Task: estimate the DFT (PBEsol) result for In₂Si in C2/m, no. 12.
Answer: average distance from the Si site to its 12 nearest neighbors 3.071 Å